Simulation summary

A small hole polaron in rhombohedral lithium hexachloroniobate (LiNbCl₆) (R3̄, No. 148) was studied in r2SCAN+rVV10 (remark: The perfect crystal gains by a distortion that a defect or a carrier set off in another calculation, so it is probably unstable at 0 K, and these numbers are for the undistorted form), where its E_trap equals 0.72 eV, its Et − Ev equals 2.06 eV and its strain energy of the distorted lattice equals 1.34 eV.